Simulation summary

With r2SCAN+rVV10, we obtain for Ni2Te3 (R-3m) a Ni 3d orbital occupancy per atom of 8.8, a band center ε_3d − E_F of occupied Ni states of -2.40 eV, a Te 5s orbital occupancy per atom of 1.9, a band center ε_5s − E_F of occupied Te states of -11.91 eV, a Te 5p orbital occupancy per atom of 4.2 and a band center ε_5p − E_F of occupied Te states of -3.77 eV. Calculations on FeNi3(110) on top of aluminum arsenide (110) with r2SCAN+rVV10 with HSE06 band edges (remark: this method failed a lab check: a barrier's change between two metals on one substrate) yield an n-type barrier height of 0.958 eV and a p-type barrier height of 1.02 eV. Calculations on a (0001) slab of Nb2PbS4Sn (P3m1) with r2SCAN meta-GGA yield an E_surf of 0.1 J/m2. Calculations on C2H3AgClN (P21/m) (at 3 GPa) with HSE06+BSE yield a binding energy of the first direct exciton of 1.038 eV, an energy of the first bright exciton of 3.316 eV and a n at 589 nm including e–h interaction of 2.059. With r2SCAN meta-GGA, we obtain for Ag6InZn (R-3) an Ag 4d orbital occupancy per atom of 9.9, a band center ε_4d − E_F of occupied Ag states of -4.91 eV, a Zn 3d orbital occupancy per atom of 10, a band center ε_3d − E_F of occupied Zn states of -7.49 eV, an In 5s orbital occupancy per atom of 1.5 and a band center ε_5s − E_F of occupied In states of -5.76 eV. Calculations on cubic antiperovskite CMgNi3 with rVV10 yield a Ni spin moment of 0.00 μB. Calculations on C18H32CuN2O16 (P-1) with r2SCAN+rVV10 yield a shortest H–O bond length of 0.97 Å, a shortest N–H bond length of 1.06 Å, a shortest H–C bond length of 1.09 Å, a shortest C–O bond length of 1.25 Å, a shortest N–C bond length of 1.35 Å and a minimum C–C interatomic distance of 1.39 Å. With r2SCAN meta-GGA, we obtain for Y2NiRh (P21/m) an Y 4d orbital occupancy per atom of 2.0, a band center ε_4d − E_F of occupied Y states of -2.20 eV, a Ni 3d orbital occupancy per atom of 8.9, a band center ε_3d − E_F of occupied Ni states of -1.70 eV, a Rh 4d orbital occupancy per atom of 8.5 and a band center ε_4d − E_F of occupied Rh states of -2.56 eV. With r2SCAN meta-GGA, we obtain for S_O–V_Ga in monoclinic Ga2O3 (remark: S_O–v_Ga can rearrange into a lower defect) a metastable (+/2+) charge transition level above the VBM of 1.61 eV, a metastable (0/+) charge transition level above the VBM of 0.63 eV, a metastable (2-/-) charge transition level above the VBM of 2.11 eV and a metastable (3-/2-) charge transition level above the VBM of 2.20 eV. With r2SCAN+rVV10 shifted to the HSE06 gap, we obtain for caoxite (CaC2O4·3H2O) a direct-transition absorption onset at α = 1 × 10⁴ cm⁻¹ of 5.76 eV, a calculated offset of the absorption onset above the band gap of 0.32 eV, a direct-transition absorption onset at α = 10 × 10⁴ cm⁻¹ of 6.44 eV, a direct optical absorption coefficient α at λ = 589 nm of 0.00 per μm and an ideal solar conversion efficiency of a 0.5 micron thick PV cell without phonon-assisted absorption of 0.0 %. With r2SCAN+U shifted to the HSE06 gap, we obtain for FMnNbO3 (P21/m) a refractive index along a* (λ = 589 nm) of 1.95, a b-axis refractive index at 589 nm of 2.00 and a n (E ∥ c, λ = 589 nm) of 2.14. Calculations on CuCrZrS4 (Cm) with r2SCAN meta-GGA yield a hole mass 13° off the ab-plane normal of 1.0 m0, a hole effective mass at 13 degrees from the crystallographic a direction of 1.5 m0 and a b-axis hole effective mass of 1.8 m0. With PET-OMat-S (machine-learned potential), we obtain for Al3GaMo4Zr4 (Amm2) (-1.2% biaxial strain in the (001) plane) a V/N of 18 A^3/atom. Calculations on conduction electrons in F8Sn3 (P21/c) with HSE06 with spin–orbit coupling yield a Seebeck coefficient α for a doping density of 1e+18/cm³ at 600 K of -652 μV K⁻¹, a Seebeck coefficient α for a doping density of 1e+19/cm³ at 600 K of -455 μV K⁻¹, a Seebeck coefficient α for a doping density of 1e+20/cm³ at 600 K of -266 μV K⁻¹ and a Seebeck coefficient α for a doping density of 1e+21/cm³ at 600 K of -102 μV K⁻¹. With GGA-PBEsol, we obtain for CMoNNb (R3m) a D(E) averaged from about 0.2 eV below to about 0.2 eV above E_F of 0.393 states/eV per atom and an average electron speed at the Fermi level of 5.226 10⁵ m/s. With r2SCAN meta-GGA, we obtain for NaSmS2 (R-3m) a max. polar LO freq. of 308 cm-1.